Calculated properties

With r²SCAN+U, we obtain for CrSnGeO6 [P42nm] a magnetic Curie temperature of 11 K, a T_MF of 18 K, a T_CW of 18 K, a width of the magnon spectrum of 14 meV, a quadratic spin-wave dispersion coefficient of 8.4 meV Å² and an A_exch of 0.07 pJ/m. With r²SCAN+U, we obtain for Ta3W(PO4)6 [R3] a magnetic Curie temperature of 0.42 K, a T_MF of 0.56 K, a T_CW of 0.56 K and a width of the magnon spectrum of 0.14 meV. With r²SCAN+U, we obtain for LaNiTeO6 [C2] a magnetic Curie temperature of 11 K, a T_MF of 17 K, a T_CW of 17 K, a width of the magnon spectrum of 14 meV, a quadratic spin-wave dispersion coefficient of 29 meV Å² and an A_exch of 0.10 pJ/m. Calculations on Fr2V3O8 [P4bm] with r²SCAN+U yield a magnetic Curie temperature of 0.79 K, a T_MF of 1.4 K, a T_CW of 1.4 K, a width of the magnon spectrum of 1.5 meV, a quadratic spin-wave dispersion coefficient of 2.4 meV Å² and an A_exch of 0.00 pJ/m. With r²SCAN+rVV10, we obtain for Cs3RuCl6 [C2/m] a magnetic Curie temperature of 1.4 K, a T_MF of 1.8 K, a T_CW of 1.8 K, a width of the magnon spectrum of 1.4 meV, a quadratic spin-wave dispersion coefficient of 9.0 meV Å² and an A_exch of 0.01 pJ/m. Calculations on Nb5Cr4Ru [P4/mmm] with r2SCAN yield a magnetic Curie temperature of 407 K and a T_MF of 547 K. With r2SCAN, we obtain for Ba2InZrO6 [Fm-3m] a magnetic Curie temperature of 147 K, a T_MF of 181 K, a T_CW of 181 K and a width of the magnon spectrum of 740 meV. With r²SCAN+U+rVV10, we obtain for Tl2MnFeCl6 [C2/m] a magnetic Curie temperature of 132 K, a T_MF of 191 K, a T_CW of -220 K, a width of the magnon spectrum of 25 meV, a quadratic spin-wave dispersion coefficient of 685 meV Å² and an A_exch of 1.1 pJ/m.